First-principles data

## Na2LiAcBr6 (R3)
HSE results
computed smallest direct band-gap energy Eg,dir: 5.78 eV
computed band gap with SOC: 5.61 eV
computed Eg^dir (with SOC): 5.61 eV